Simulation summary

rubidium lanthanum yttrium oxide Rb3La2YO6 (No. 12) by r2SCAN shifted to the HSE06 gap -> refractive index at long wavelengths 1.84, electronic permittivity 3.39, refractive index at 589 nm 1.87, birefringence at long wavelengths 0.074, birefringence at 589 nm 0.080, Abbe number 38
AsCuKO4 (No. 82) by r2SCAN shifted to the HSE06 gap -> refractive index at long wavelengths 1.68, electronic permittivity 2.83, refractive index at 589 nm 1.72, birefringence at long wavelengths 0.079, birefringence at 589 nm 0.088, Abbe number 23
AgCeSTe (No. 166) by r2SCAN+rVV10 shifted to the HSE06 gap -> refractive index at long wavelengths 2.57, electronic permittivity 6.58, refractive index at 589 nm 2.72, birefringence at long wavelengths 0.024, birefringence at 589 nm 0.026, onset of direct absorption at 1 per μm 2.64 eV
KTiVF6 (C2/c) by r2SCAN+U shifted to the HSE06 gap -> refractive index at long wavelengths 1.45, electronic permittivity 2.10, refractive index at 589 nm 1.47, birefringence at long wavelengths 0.034, birefringence at 589 nm 0.053, Abbe number 18
Na2NiCl2F2 (C2/m) by r2SCAN+U shifted to the HSE06 gap -> refractive index at long wavelengths 1.61, electronic permittivity 2.59, refractive index at 589 nm 1.63, birefringence at long wavelengths 0.093, birefringence at 589 nm 0.103, Abbe number 44
lithium copper tantalum oxide Li4CuTaO6 (No. 5) by r2SCAN shifted to the HSE06 gap -> refractive index at long wavelengths 2.15, electronic permittivity 4.60, refractive index at 589 nm 2.29, birefringence at long wavelengths 0.145, birefringence at 589 nm 0.190, Abbe number 8.0
divanadium trioxide (V2O3) (No. 14) by r2SCAN+U shifted to the HSE06 gap -> refractive index at long wavelengths 2.38, electronic permittivity 5.68, refractive index at 589 nm 2.71, birefringence at long wavelengths 0.237, birefringence at 589 nm 0.435, onset of direct absorption at 1 per μm 2.38 eV
potassium thorium neptunium nitride K3Th2NpN6 (No. 12) by r2SCAN shifted to the HSE06 gap+SOC -> refractive index at long wavelengths 2.42, electronic permittivity 5.88, refractive index at 589 nm 2.71, birefringence at long wavelengths 0.453, birefringence at 589 nm 0.696, onset of direct absorption at 1 per μm 2.01 eV
Ba2NiTcO6 (R-3m) by r2SCAN+U shifted to the HSE06 gap -> refractive index at long wavelengths 2.80, electronic permittivity 7.84, refractive index at 589 nm 1.92, birefringence at long wavelengths 0.211, birefringence at 589 nm 0.226, onset of direct absorption at 1 per μm 1.38 eV
FrIn(SO4)2 (C2/m) by r2SCAN shifted to the HSE06 gap -> refractive index at long wavelengths 1.59, electronic permittivity 2.53, refractive index at 589 nm 1.60, birefringence at long wavelengths 0.020, birefringence at 589 nm 0.022, Abbe number 71
cesium gallium telluride Cs3GaTe3 (No. 12) by r2SCAN+rVV10 shifted to the HSE06 gap -> refractive index at long wavelengths 2.15, electronic permittivity 4.61, refractive index at 589 nm 2.30, birefringence at long wavelengths 0.119, birefringence at 589 nm 0.161, onset of direct absorption at 1 per μm 2.78 eV
Fe2InSnO6 (P1) by r2SCAN+U shifted to the HSE06 gap -> refractive index at long wavelengths 2.17, electronic permittivity 4.71, refractive index at 589 nm 2.31, birefringence at long wavelengths 0.045, birefringence at 589 nm 0.056, onset of direct absorption at 1 per μm 2.74 eV